formula  symmetry  case  theory  remark  result
SrMg$_{2}$Ag$_{4}$Zn  #166  -  DFT (r2SCAN)  -  colour CIELAB (L*) 86; colour CIELAB (a*) 10; colour CIELAB (b*) -2; colour CIELAB (C*) 10
zinc blende Ge$_{0.5}$Si$_{0.5}$  -  $\mathrm{W_{Ge}}$ defect, in the growth that favours it most  r²SCAN with HSE06 band edges  further charges may be stable  formation energy with Fermi level in mid gap 4.40 eV